{"formula": "Y2Sc4C3S3", "sg": "C2/c", "xc": "r2SCAN", "volume of the unit cell [Å³]": 799.7, "number of atoms in the cell": 48}
{"formula": "HfSSe", "sg": "P3m1", "xc": "PBE+D3(BJ)", "remark": "doubtful", "conventional cell volume [Å³]": 68.61, "number of atoms in the cell": 3, "volume per atom [Å³]": 22.87}
{"formula": "alpha-NiMoO4", "sg": "C2/m", "xc": "SevenNet-l3i5 (machine-learned potential)", "unit-cell volume [Å³]": 617.5, "number of formula units Z": 8, "volume per atom [Å³]": 12.87}
{"formula": "InAl5", "sg": "Pmmm", "xc": "WC", "unit-cell volume [Å³]": 107.6, "number of formula units Z": 1, "volume per atom [Å³]": 17.93}
{"formula": "Zn6PAs3", "sg": "R-3m", "xc": "PBEsol", "conventional cell volume (hexagonal axes) [Å³]": 578.8, "number of atoms in the cell": 30}
{"formula": "Be2Sn2P3Sb", "sg": "C2", "xc": "r2SCAN", "cell volume V [Å³]": 347.5, "number of formula units Z": 2}
{"formula": "Hg3SeTe2", "sg": "C222", "xc": "PET-OMat-S (machine-learned potential)", "volume of the unit cell [Å³]": 371.7, "number of atoms in the cell": 12}
{"formula": "BaNi3", "sg": "P63/mmc", "xc": "r2SCAN", "unit cell volume (8 atoms) [Å³]": 153.6, "volume per atom [Å³]": 19.20}